* Pd6CuAu [P4/mmm]: r²SCAN conventional cell volume (8 atoms) 118.8 Å³
* IrNiSi4 [R-3m]: MACE-MPA-0 (machine-learned potential) cell volume (hexagonal axes) 262.0 Å³, number of formula units Z 3, volume per atom 14.55 Å³
* Cu₄Hg₂SiGeS₈ [Amm2, #38]: SevenNet-l3i5 (machine-learned potential) unit-cell volume (32 atoms) 643.5 Å³
* Sr₂LuTaN₄ [P2/c, #13]: HSE unit cell volume 231.2 Å³, number of formula units Z 2, volume per atom 14.45 Å³
* BaPbBr3Cl [Pmc21]: PBE0 unit cell volume (Z = 2) 383.5 Å³
* InAl₅PAs₅ [P3m1, #156]: GFN1-xTB (tight binding) unit cell volume 266.7 Å³, number of atoms in the cell 12
* chalcopyrite ZnSiAs₂: r2SCAN+rVV10 unit cell volume 339.8 Å³, number of atoms in the cell 16
* CaZnCdTeO6 [R3]: GGA-PBEsol unit cell volume (hexagonal axes, Z = 3) 374.2 Å³
* Pt₆InBi [P4/mmm, #123]: r²SCAN conventional cell volume (Z = 1) 134.9 Å³, volume per atom 16.86 Å³
* Pb₂CdS₃ [Immm, #71]: r²SCAN unit cell volume (Z = 2) 294.3 Å³
* Nb₃Co₂Cu [P-3m1, #164]: HSE unit cell volume 84.30 Å³, number of formula units Z 1
* Nd₃ReO₇ [Cmcm, #63]: r²SCAN volume of the unit cell (44 atoms) 617.8 Å³, volume per atom 14.04 Å³